Q: What does r2SCAN meta-GGA give for CaRuO₃ (space group Cmcm) (at 300 K)?
A: The phonon frequency below which 50% of the heat is carried for a grain size of 100 nm is 145 cm-1 and the phonon frequency below which 90% of the heat is carried for a grain size of 100 nm is 393 cm-1.